DFT results

Formula & Symmetry & Functional & Result \\
\hline
spinel CuV2S4 & - & optB88-vdW & formation energy -0.88 eV per atom \\
CdTe2 & Pnnm & hybrid DFT (HSE06) & theoretical least direct gap 0.76 eV \\